Calculated properties

## hexagonal AsKZn(11-23) slab (P6_3/mmc, No. 194)
r2SCAN+rVV10 results
surface energy per unit area: 0.6 J/m2

## hexagonal Te3YZr2 (P-6m2, No. 187)
r2SCAN+rVV10 results
energy above the lowest-energy combination of other phases: 54 meV/atom
DOS at EF: 0.30 per eV per atom

## Sr2Zr2N5 (P4/mmm)
PBEsol results
volume: 16 Å^3/atom

## Y3PS2 (Immm)
SevenNet-l3i5 (machine-learned potential) results
wavenumber of the lowest-lying optical phonon at the Brillouin zone centre (negative if imaginary): 93.58 1/cm

## Gd3AlCrS7 (P1), at 300 K
r2SCAN results
phononic part of the thermal conductivity for heat flow along the crystallographic a axis: 1.5 W m⁻¹ K⁻¹
κL along b: 1.1 W m⁻¹ K⁻¹
κ_lat (c axis): 1.1 W m⁻¹ K⁻¹

## tetragonal AgMg2Pd3 (P4/mmm, No. 123)
r2SCAN results
E_form: -0.5 eV atom⁻¹

## rhombohedral Ge2Ru3V2 (R3m, No. 160)
r2SCAN results
energy above hull (E_hull): 12 meV/atom
cohesive energy: 5.55 eV atom⁻¹
mass per unit volume: 9.03 g/cm³

## trigonal Cl6CsKNp (P-31c, No. 163)
r2SCAN+U results
E_form: -2.2 eV atom⁻¹